LDA gives CoAl2 (space group P-3m1) a total spin moment of 0.25 μB per formula unit.